Calculations on Ga₂SrBaGe₂ [P6₃/mmc] with r²SCAN yield an electric field gradient V_zz at Ge of -2.64 ×10²¹ V/m², an EFG asymmetry parameter η at the Ge site of 0.00, a magnitude of the Ge quadrupole coupling constant of 12.5 MHz and a max. NQR freq. (Ge) of 2.08 MHz.
Calculations on Ir₂Ba₂Si₂B [C2/m] with r²SCAN yield an electric field gradient V_zz at Ba of 6.32 ×10²¹ V/m², an EFG asymmetry parameter η at the Ba site of 0.86, a magnitude of the Ba quadrupole coupling constant of 36.1 MHz, a max. NQR freq. (Ba) of 20.1 MHz, an electric field gradient V_zz at Si of 3.64 ×10²¹ V/m² and an EFG asymmetry parameter η at the Si site of 0.40.
With r²SCAN, we obtain for CuPt₈Pd₂ [C2/m] an electric field gradient V_zz at Pd of 1.40 ×10²¹ V/m², a magnitude of the Pd quadrupole coupling constant of 22.3 MHz, a max. NQR freq. (Pd) of 6.10 MHz, an electric field gradient V_zz at Cu of 1.43 ×10²¹ V/m² and an EFG asymmetry parameter η at the Cu site of 0.88.
With r²SCAN, we obtain for Mg2InGa [P4/mmm] an electric field gradient V_zz at Mg of 0.16 ×10²¹ V/m², an EFG asymmetry parameter η at the Mg site of 0.00, a magnitude of the Mg quadrupole coupling constant of 0.752 MHz, a max. NQR freq. (Mg) of 0.226 MHz, an electric field gradient V_zz at In of -2.59 ×10²¹ V/m² and an EFG asymmetry parameter η at the In site of 0.00.
With r²SCAN+rVV10, we obtain for CsTlI4 [P21/c] an electric field gradient V_zz at Cs of -2.05 ×10²¹ V/m², an EFG asymmetry parameter η at the Cs site of 0.63, a magnitude of the Cs quadrupole coupling constant of 0.170 MHz, a max. NQR freq. (Cs) of 0.035 MHz, an electric field gradient V_zz at Tl of -7.46 ×10²¹ V/m² and an EFG asymmetry parameter η at the Tl site of 0.51.
With r²SCAN, we obtain for SnTiY [P4/nmm] an electric field gradient V_zz at Sn of 1.65 ×10²¹ V/m² and an EFG asymmetry parameter η at the Sn site of 0.00.
With r²SCAN, we obtain for Mo₆InS₈ [R3̄] an electric field gradient V_zz at In of -22.6 ×10²¹ V/m², an EFG asymmetry parameter η at the In site of 0.00, a magnitude of the In quadrupole coupling constant of 422 MHz, a max. NQR freq. (In) of 70.3 MHz, an electric field gradient V_zz at Mo of 2.12 ×10²¹ V/m² and an EFG asymmetry parameter η at the Mo site of 0.54.
Calculations on AgPdZrHf [P4mm] with r²SCAN yield an electric field gradient V_zz at Hf of 11.9 ×10²¹ V/m², an EFG asymmetry parameter η at the Hf site of 0.00, a magnitude of the Hf quadrupole coupling constant of 971 MHz, a max. NQR freq. (Hf) of 208 MHz, an electric field gradient V_zz at Zr of 3.66 ×10²¹ V/m² and an EFG asymmetry parameter η at the Zr site of 0.00.
With r²SCAN, we obtain for MgHfF6 [R-3] an electric field gradient V_zz at Mg of -0.025 ×10²¹ V/m², an EFG asymmetry parameter η at the Mg site of 0.00, a magnitude of the Mg quadrupole coupling constant of 0.119 MHz, a max. NQR freq. (Mg) of 0.036 MHz, an electric field gradient V_zz at Hf of -0.34 ×10²¹ V/m² and an EFG asymmetry parameter η at the Hf site of 0.00.
With r²SCAN, we obtain for Zr4CuInN2 [P-6m2] an electric field gradient V_zz at Cu of -7.18 ×10²¹ V/m², an EFG asymmetry parameter η at the Cu site of 0.00, a magnitude of the Cu quadrupole coupling constant of 38.2 MHz, a max. NQR freq. (Cu) of 19.1 MHz, an electric field gradient V_zz at In of -24.1 ×10²¹ V/m² and an EFG asymmetry parameter η at the In site of 0.00.
With r²SCAN+rVV10, we obtain for Rb2Pb2BiSb [P3m1] an electric field gradient V_zz at Bi of -23.9 ×10²¹ V/m², an EFG asymmetry parameter η at the Bi site of 0.00, a magnitude of the Bi quadrupole coupling constant of 244 MHz, a max. NQR freq. (Bi) of 40.6 MHz, an electric field gradient V_zz at Sb of -15.9 ×10²¹ V/m² and an EFG asymmetry parameter η at the Sb site of 0.00.
Calculations on CrCa₆N₅ [P6₃/mcm] with r²SCAN yield an electric field gradient V_zz at Ca of 3.96 ×10²¹ V/m², an EFG asymmetry parameter η at the Ca site of 0.13, a magnitude of the Ca quadrupole coupling constant of 3.91 MHz, a max. NQR freq. (Ca) of 0.836 MHz, an electric field gradient V_zz at Cr of -7.61 ×10²¹ V/m² and an EFG asymmetry parameter η at the Cr site of 0.97.
Calculations on La2SbS5Br [Pnma] with r²SCAN yield an electric field gradient V_zz at Sb of -28.0 ×10²¹ V/m², an EFG asymmetry parameter η at the Sb site of 0.77, a magnitude of the Sb quadrupole coupling constant of 368 MHz, a max. NQR freq. (Sb) of 101 MHz, an electric field gradient V_zz at Br of -1.68 ×10²¹ V/m² and an EFG asymmetry parameter η at the Br site of 0.71.
Calculations on Bi₂AuK₄Cs [P6₃/mmc] with r²SCAN+rVV10 yield an electric field gradient V_zz at Cs of 3.96 ×10²¹ V/m², an EFG asymmetry parameter η at the Cs site of 0.00, a magnitude of the Cs quadrupole coupling constant of 0.328 MHz, a max. NQR freq. (Cs) of 0.070 MHz, an electric field gradient V_zz at Bi of 36.6 ×10²¹ V/m² and an EFG asymmetry parameter η at the Bi site of 0.00.
Calculations on HgGe₂S₂ [R3̄m] with r²SCAN+rVV10 yield an electric field gradient V_zz at Ge of -6.58 ×10²¹ V/m², an EFG asymmetry parameter η at the Ge site of 0.00, a magnitude of the Ge quadrupole coupling constant of 31.2 MHz, a max. NQR freq. (Ge) of 5.20 MHz, an electric field gradient V_zz at S of -4.96 ×10²¹ V/m² and an EFG asymmetry parameter η at the S site of 0.00.
With r²SCAN+rVV10, we obtain for C₁₅H₁₁FO [Cc] an electric field gradient V_zz at O of -17.3 ×10²¹ V/m², an EFG asymmetry parameter η at the O site of 0.14, a magnitude of the O quadrupole coupling constant of 10.7 MHz, a max. NQR freq. (O) of 3.21 MHz, an electric field gradient V_zz at F of 27.2 ×10²¹ V/m² and an EFG asymmetry parameter η at the F site of 0.21.